Mg3MoP4 (Pmn21), ε = +1% along [100], all other strain components zero by HSE06 → lowest optical phonon at the zone centre (negative if imaginary) 61.89 cm⁻¹
CrMnFeGa (I-4m2) by r2SCAN → permittivity at 633 nm (ε1) -1.7, permittivity at 633 nm (ε2) 29
KFeSiO4 (P63) by r2SCAN+U → distance to the next valence band of its spin 0.00 eV
HoOCl (P4/nmm) by r2SCAN shifted to the HSE06 gap → refractive index at 589 nm (across c) 2.02, refractive index at 589 nm (along c) 1.98
CsTlCuCl4 (P21/m) by r2SCAN+rVV10 → net magnetic moment 0.00 μB/atom
PbCdI4 (C2/m) by r2SCAN+rVV10 shifted to the HSE06 gap → refractive index at long wavelengths 2.36, electronic permittivity 5.58, refractive index at 589 nm 2.52, birefringence at long wavelengths 0.087, birefringence at 589 nm 0.111, Abbe number 11
Mg3AuCu2 (P-3m1) by r2SCAN → density of states within about 0.2 eV of the Fermi level 0.280 states/eV per atom, Drude plasma energy (mean over directions) 8.208 eV, Drude plasma energy (in the basal plane) 8.233 eV, Drude plasma energy (along c) 8.158 eV, resistivity times mean free path, ρλ (mean over directions) 9.081 10⁻¹⁶ Ω m², resistivity times mean free path, ρλ (in the basal plane) 9.044 10⁻¹⁶ Ω m²
Al16.6Si13.7Hf5.8O63.9 glass by r2SCAN+rVV10 (remark: a learned potential made the glass; this method failed its lab check; its conductivities tend to be low) → Allen-Feldman thermal conductivity at 300 K 0.878 W/(m K), thermal diffusivity at 300 K 0.410 mm²/s
TiNb3O6 (R-3), at 300 kelvin by r2SCAN+U → lattice thermal conductivity (a) 12 W/(m K), lattice thermal conductivity (b) 12 W/(m K), lattice thermal conductivity (c) 14 W/(m K)
SnGe4S3Te2 (R3m) by LDA (remark: doubtful: it relaxed to a cell whose proportions differ from the given one's by over 8%) → hole mass (harmonic mean over directions) 0.117 m_e
Ca2IrO3 (Immm) by r2SCAN → lowest optical phonon at the zone centre (negative if imaginary) 139.2 cm⁻¹
KTaSe3 (P63/mmc), (21-30) face by r2SCAN+rVV10 → work function 5.23 eV
Ca2NiP (Amm2) by r2SCAN → electrons per atom (filled shells, Ni 3d) 9.1, band centre from the Fermi level (filled shells, Ni 3d) -1.79 eV, electrons per atom (filled shells, P 3p) 4.6, band centre from the Fermi level (filled shells, P 3p) -3.59 eV
Fe5Co2 (I4/mmm) by r2SCAN → formation energy -0.14 eV/atom
RhGe2 (Fm-3m) by r2SCAN → volume 17.0 Å³/atom
Mg2HgSe3 (Cc), La on Hg's site by HSE06 (remark: further charges may be stable) → transition level above valence band (+1/0) 2.17 eV, transition level below conduction band (+1/0) 0.03 eV
HfZrSi2C4 (P3m1), (0001)-plane biaxial strain: +3% by HSE06 → calculated band gap 1.75 eV
Ti5Mo4In (P4/mmm) by r2SCAN → interband ε2 (0.5 eV) 79, interband ε2 (0.75 eV) 60, interband ε2 (1 eV) 42, interband ε2 (1.25 eV) 27, interband ε2 (1.5 eV) 24, interband ε2 (2 eV) 19
CuTi2Se4 (C2/m) by r2SCAN → mean Bader charge (Cu) 0.53 e, mean Bader charge (Ti) 1.64 e, mean Bader charge (Se) -0.95 e
Co5PtS8 (F-43m) by r2SCAN → unscreened plasma energy of free electrons 1.59 eV, lowest plasmon 23.13 eV, sunlight absorbed by an opaque piece 53 %, daylight through a 10 nm film 30 %, mean interband ε2 from 800 to 2500 nm 26
Cs2ZnOs(CN)6 (Fm-3m) by r2SCAN → distance to the next valence band 0.00 eV
Hf3Zr3IrSb2 (P-62m) by r2SCAN → unscreened plasma energy of free electrons 3.38 eV, least unscreened plasma energy over polarisations 1.83 eV, lowest plasmon 17.80 eV, sunlight absorbed by an opaque piece 45 %, daylight through a 10 nm film 22 %, width of hyperbolic range 0.00 eV
LiSbO3 (Pnna), holes by r2SCAN + SOC → Seebeck coefficient at 600 K (doping 1e+18 per cm³) 736 μV/K, Seebeck coefficient at 600 K (doping 1e+19 per cm³) 538 μV/K, Seebeck coefficient at 600 K (doping 1e+20 per cm³) 341 μV/K, Seebeck coefficient at 600 K (doping 1e+21 per cm³) 156 μV/K
Cu3MgScSe4 (P-43m) by r2SCAN → electron Frohlich coupling 0.499, electron polaron binding 14 meV, electron polaron mass 0.31 m_e, hole Frohlich coupling 0.971, hole polaron binding 28 meV, hole polaron mass 1.4 m_e
TiCrRhAl (F-43m) by r2SCAN → electrons per atom (filled shells, Ti 3d) 2.8, band centre from the Fermi level (filled shells, Ti 3d) -2.47 eV, electrons per atom (filled shells, Cr 3d) 5.2, band centre from the Fermi level (filled shells, Cr 3d) -2.25 eV, electrons per atom (filled shells, Rh 4d) 8.3, band centre from the Fermi level (filled shells, Rh 4d) -3.71 eV
LaPt2GaAl (I-4m2) by r2SCAN → reflectance (450 nm) 38 %, reflectance (550 nm) 54 %, reflectance (633 nm) 66 %, reflectance (650 nm) 68 %
CaP2O4H4 (C2/c), N substitutional on O (NO) (2-fold site), 1 out of 16 by DD-RSH-CAM → calculated gap between filled and empty levels 5.977 eV, net spin moment of the cell 1 μB, largest spin moment on one atom 0.594 μB
Hg2In2ZrCl6 (C2/m) by r2SCAN+rVV10 → mean electron effective mass 0.39 m_e
B (Pnnm), self-trapped hole by r2SCAN (remark: no self-trapped carrier was found) → trapping energy 0.00 eV
C9H9ClO3 (P21), at 2 GPa by r2SCAN (remark: doubtful) → mean electron effective mass 4.58 m_e
PtNb2S4Se2 (C2/m) by HSE06+D3(BJ) → calculated band gap 0.00 eV
Cu2HgGeTe2Se2 (C2) by r2SCAN+rVV10 → electrons per atom (filled shells, Ge 4p) 2.3, electrons per atom (filled shells, Te 5s) 1.8, band centre from the Fermi level (filled shells, Te 5s) -11.89 eV, electrons per atom (filled shells, Te 5p) 4.5, band centre from the Fermi level (filled shells, Te 5p) -3.35 eV, electrons per atom (filled shells, Se 4p) 4.7